Crystal, Symmetry, Functional, Remark, "E_mix (ref. CsRbTe and CsRbSe, both P4/nmm) [meV per atom]"
Cs4Rb4Te3Se, I4mm, HSE06, doubtful: it includes the strain energy of another functional's geometry, 4.642